Formula	Symmetry	System	Theory	Result
PdRu	P-3m1	-	DFT-HSE06	near-Fermi-level density of states (DOS, window half-width ≈ 0.2 eV) 0.939 states/eV per atom
GaSiV2	P6_3/mmc	-	DFT-r2SCAN	near-Fermi-level density of states (DOS, window half-width ≈ 0.2 eV) 0.849 states/eV per atom
B11 TiAg	P4/nmm	+2.4% uniaxial strain along [110]	optB88-vdW	near-Fermi-level density of states (DOS, window half-width ≈ 0.2 eV) 0.479 states/eV per atom; ⟨v_F⟩ 3.715 10⁵ m/s; strain energy E_s 1.966 meV/atom; axial stress under uniaxial loading (tensile positive) 1.654 GPa
ordered Si0.5Ge0.1Sn0.4	R3m	-	DFT-r2SCAN	near-Fermi-level density of states (DOS, window half-width ≈ 0.2 eV) 0.022 states/eV per atom
CuNb5	P4/mmm	(110)-oriented surface, 7.0 Å thick film	DFT-HSE06	near-Fermi-level density of states (DOS, window half-width ≈ 0.2 eV) 0.794 states/eV per atom
TiAg5	P4/mmm	-	DFT (LDA)	near-Fermi-level density of states (DOS, window half-width ≈ 0.2 eV) 0.670 states/eV per atom
TaCo4Al5	P4/mmm	-	r2SCAN+rVV10	near-Fermi-level density of states (DOS, window half-width ≈ 0.2 eV) 0.401 states/eV per atom
Al3CuIrNi	P4mm	-	DFT (LDA)	near-Fermi-level density of states (DOS, window half-width ≈ 0.2 eV) 0.225 states/eV per atom
CuLa2NiO6	R-3	-	DFT (LDA)	near-Fermi-level density of states (DOS, window half-width ≈ 0.2 eV) 0.366 states/eV per atom
MnPt7Si2	I4/mmm	-3% uniaxial strain along [001], other dimensions held	DFT-r2SCAN	near-Fermi-level density of states (DOS, window half-width ≈ 0.2 eV) 0.385 states/eV per atom; spin polarization around the Fermi energy -2.69 %; maximum site-projected spin moment 4.047 μ_B
Ge4NiPd2	R-3m	lattice parameters set to Pd2NiSn4 values	r2SCAN+rVV10	near-Fermi-level density of states (DOS, window half-width ≈ 0.2 eV) 0.499 states/eV per atom
CPd3	P6_322	-	rSCAN	near-Fermi-level density of states (DOS, window half-width ≈ 0.2 eV) 0.392 states/eV per atom
Nb2S6Sn	C2/m	-	DFT-HSE06	near-Fermi-level density of states (DOS, window half-width ≈ 0.2 eV) 0.318 states/eV per atom
CrGe	P2_13	(001) biaxial strain, ε = +1.5%	HISS	near-Fermi-level density of states (DOS, window half-width ≈ 0.2 eV) 0.370 states/eV per atom; spin polarization around the Fermi energy -7.38 %; maximum site-projected spin moment 3.930 μ_B
CrMn2Ni	Fm-3m	-	r2SCAN+rVV10	near-Fermi-level density of states (DOS, window half-width ≈ 0.2 eV) 0.447 states/eV per atom; ⟨v_F⟩ 2.150 10⁵ m/s; spin polarization around the Fermi energy 70.24 %; maximum site-projected spin moment 3.839 μ_B
Cu5Ni4Ti	P4/mmm	-	DFT-PBEsol	near-Fermi-level density of states (DOS, window half-width ≈ 0.2 eV) 1.154 states/eV per atom